Calculations on Hf4AsPTe4 (space group C2/m) with HISS (remark: doubtful: it includes the strain energy of another functional's geometry) yield a mixing energy relative to Hf2PTe2 and Hf2AsTe2 in the R-3m structure of 1.142 meV atom⁻¹.